First-principles data

At the r2SCAN level, the (010) face of TaB (tantalum monoboride) (#63) shows a surface energy per unit area of 3.39 J m-2.